DFT results

According to r2SCAN+rVV10, cubic CoAl(110) on top of tetragonal Mo2N(100) has a work of separation W_sep of 3.51 J/m², a shortest distance across the interface of 1.97 Å and a Φ(CoAl) − Φ(Mo2N) of 0.98 eV.
At the r2SCAN+U level, CdV3O7 (Pnma) shows a minimum vanadium–oxygen bond distance d_min of 1.62 Å and a minimum cadmium–oxygen bond distance d_min of 2.22 Å.
At the r2SCAN with spin–orbit coupling level, cubic AuIn5S8 (F-43m) (remark: The undoped crystal's own electrons and holes change the coefficient by 10 μV/K or more up to 10²⁰ per cm³ at 300 K, up to 10²⁰ at 600 K and up to 10²¹ at 900 K, and the second set's often at heavier doping and lower temperature too. Those values, of which some even have their sign reversed, hang on the gap, and on giving electrons and holes the same relaxation time. r2SCAN usually makes a gap too narrow. HSE06 gives these bands a gap of 0.56 eV) shows an intrinsic Seebeck coefficient at 300 K with DOS scattering of -93 uV/K, an intrinsic Seebeck coefficient at 600 K with DOS scattering of -64 uV/K and an intrinsic Seebeck coefficient at 900 K with DOS scattering of -55 uV/K.
At the r2SCAN+rVV10 with HSE06 band edges level, an As(Se) center in orthorhombic K3NbSe4 (Pnma) (site 4c at 0.48 0.25 0.08) (remark: further charges may be stable) shows an ε(0/−) − E_v of 1.49 eV and an E_c − ε(0/−) of 1.17 eV.
According to r2SCAN+U, orthorhombic Gd2PuO6 (Immm) has an average QTAIM atomic volume of Gd of 13.8 Å3, an average QTAIM atomic volume of Pu of 13.6 Å3 and an average QTAIM atomic volume of O of 12.5 Å3.
At the BLYP level, zircon-type holmium phosphate shows a C33 of 346 GPa, a C44 of 70.2 GPa and a C66 of 20.8 GPa.
At the r2SCAN level, orthorhombic MgMnTiS4 (Imma) (at 300 K) shows a cutoff frequency for 50% of the phonon heat transport in 100 nm grains of 52 cm^-1 and a cutoff frequency for 90% of the phonon heat transport in 100 nm grains of 188 cm^-1.
At the r2SCAN level, orthorhombic Ti2GeO2 (Cmcm) shows a ΔH_f of -2.10 eV atom⁻¹.